Calculated properties

r²SCAN predicts that monoclinic Al3La2Ge2 [C2/m, No. 12] has an incompressibility of 72 GPa.

r2SCAN+rVV10 predicts that C4H8N2O3 [P21] has an incompressibility of 28 GPa.

r²SCAN predicts that MgRhIn4 [I4/mcm] has an incompressibility of 71 GPa.

r²SCAN gives orthorhombic Zn2PdMgBa [Imm2, No. 44] an incompressibility of 48 GPa.

DFT-LDA gives orthorhombic NiVP [Pnma, No. 62] an incompressibility of 253 GPa.

HSE gives tetragonal AlZn2Cu [I-4m2, No. 119] an incompressibility of 88 GPa.

r²SCAN gives cubic Ga2Sr6N [Fm-3m, No. 225] an incompressibility of 26 GPa.

r2SCAN+rVV10 gives monoclinic GePO3F [P21/c, No. 14] an incompressibility of 23 GPa.

r²SCAN predicts that cubic SrB6 [Pm-3m, No. 221] has an incompressibility of 153 GPa.

SevenNet-0 (machine-learned potential) predicts that Ti4IrCo [P4/mmm] has an incompressibility of 184 GPa.

r²SCAN gives hexagonal GaHf3C2 [P63/mmc, No. 194] an incompressibility of 170 GPa.

SevenNet-0 (machine-learned potential) gives trigonal IrLiRbF6 [P312, No. 149] an incompressibility of 26 GPa.

r2SCAN+U predicts that rhombohedral Ni2Fe3SbP6O24 [R3, No. 146] has an incompressibility of 144 GPa.

r²SCAN predicts that Heusler InCu2Nd has an incompressibility of 87 GPa.

SevenNet-l3i5 (machine-learned potential) gives Ru2IrO6 [P-3m1] an incompressibility of 273 GPa.

r²SCAN gives MgZn2N2 [P-3m1] an incompressibility of 144 GPa.